| Crystal | Space group | System | Functional | Remark | Result |
|---|---|---|---|---|---|
| SrPt$_{2}$Zn | R-3m, no. 166 | - | r²SCAN | - | DOS at E$_{F}$ 0.33 per eV per atom |
| Sr$_{3}$Zn$_{2}$Sn$_{2}$ | Immm, no. 71 | $\mathrm{Sn_{i}}$ (q = 0), supercell size: 35 atoms, reference: pure elements | HSE06 | doubtful: it includes the strain energy of another functional's geometry | E$_{form}$ 0.54 eV |
| Ba2Mg3F10 | C2/m | holes | r²SCAN+SOC | The holes are so heavy that they may hop rather than move in bands, which the calculation assumes | max. power factor/τ (T = 300 K) 2.4 ×10¹⁰ W/(m K² s); max. power factor/τ (T = 600 K) 2.9 ×10¹⁰ W/(m K² s) |
| Sb$_{4}$GaNAs$_{4}$ | I-4, no. 82 | - | SG4 | - | formation energy per atom 0.23 eV atom⁻¹ |
| ZrFe$_{4}$Rh | F-43m, no. 216 | - | r²SCAN | - | saturation magnetization 1.49 T; spin polarization at the Fermi level -63 % |
| orthorhombic CaZrO$_{3}$ | Pnma, no. 62 | $\mathrm{Ca_{Zr}}$ | HSE06 | - | triple donor level (+2/+3) above E$_{v}$ 0.69 eV; triple donor level (+2/+3) below E$_{c}$ 4.97 eV |
| Bi2O2S | P-3m1 | holes | r²SCAN+SOC | - | thermopower at 900 K for a doping level of 1e+18 cm⁻³ 782 μV K⁻¹; thermopower at 900 K for a doping level of 1e+19 cm⁻³ 586 μV K⁻¹; thermopower at 900 K for a doping level of 1e+20 cm⁻³ 389 μV K⁻¹; thermopower at 900 K for a doping level of 1e+21 cm⁻³ 196 μV K⁻¹ |
| Al3NPAs | P3m1 | at 8 GPa | vdW-DF3-opt2 | - | computed bandgap energy 0.00 eV |